Simulation summary

Formula & Symmetry & Functional & Width of hyperbolic range [eV] & Mean interband ε2 from 800 to 2500 nm \\
\hline
3R-niobium diselenide & - & r2SCAN+rVV10 & 0.02 & 3.1 \\
Ag5Se2F2 & C2/m & r²SCAN & 0.21 & 6.1 \\
tetragonal Ba$_6$As$_3$O$_2$ & No. 139 & r2SCAN+rVV10 & 0.00 & 3.4 \\
monoclinic Ba$_3$Cu$_4$Zn$_2$ & No. 12 & r²SCAN & 0.00 & 38 \\
rhombohedral In$_6$Ga$_3$Sn & No. 155 & r²SCAN & 0.00 & 93 \\
monoclinic Ta$_2$V$_3$P$_2$ & No. 12 & r²SCAN & 0.00 & 43 \\
Pd5Ga2Ge & Pbam & r²SCAN & 0.00 & 42 \\
tetragonal DyZn$_5$Al$_3$ & No. 139 & r²SCAN & 0.00 & 68 \\
tetragonal Ca$_2$Ni$_3$CuGa$_4$ & No. 115 & r²SCAN & 0.00 & 42 \\
tetragonal SrIrIn$_5$ & No. 123 & r²SCAN & 0.00 & 34 \\
monoclinic Y$_2$Pt$_2$Ga$_3$ & No. 12 & r²SCAN & 0.00 & 35 \\
tetragonal ScTiPd$_4$Al$_2$ & No. 123 & r²SCAN & 0.00 & 31 \\
tetragonal BaAu$_2$InGe & No. 129 & r²SCAN & 0.00 & 25 \\
hexagonal ordered Sc$_{1.5}$Al$_{0.5}$N & No. 194 & r²SCAN & 0.28 & 16 \\
CaMg3 & Cmcm & r²SCAN & 0.00 & 42 \\
Pd2CuAl & P4/mmm & r²SCAN & 0.00 & 37 \\
tetragonal CaZn$_3$Al & No. 107 & r²SCAN & 0.00 & 25 \\
rhombohedral RhPd$_2$Cu & No. 160 & r²SCAN & 0.00 & 56 \\
tetragonal Sc$_5$ZrPd$_4$ & No. 123 & r²SCAN & 0.00 & 32 \\
tetragonal ZrV$_4$Mo$_5$ & No. 123 & r²SCAN & 0.00 & 49 \\
orthorhombic CaAl & No. 63 & r²SCAN & 0.00 & 26 \\
tetragonal Sr$_2$Pt$_4$Ga$_3$Ge & No. 115 & r²SCAN & 0.00 & 40 \\
orthorhombic PtCu$_2$AuZn$_4$ & No. 25 & r²SCAN & 0.00 & 38 \\
Sc2Mg3Zr2 & Cmmm & r²SCAN & 0.00 & 52 \\
SrCaRh2Si2 & P4mm & r²SCAN & 0.00 & 19 \\
orthorhombic Zr$_3$RhS & No. 63 & r²SCAN & 0.00 & 38 \\
orthorhombic Ta$_6$W$_5$Ga & No. 71 & r²SCAN & 0.00 & 45 \\
trigonal Bi$_4$InTe$_7$ & No. 164 & r2SCAN+rVV10 & 0.00 & 19 \\
monoclinic CaAgZn & No. 12 & r²SCAN & 0.00 & 32 \\
orthorhombic ZrSeI & No. 59 & r2SCAN+rVV10 & 1.45 & 0.72 \\
CaPd2GaSi & P4/nmm & r²SCAN & 0.00 & 36 \\
orthorhombic CaRh$_5$P$_2$ & No. 71 & r²SCAN & 0.00 & 42 \\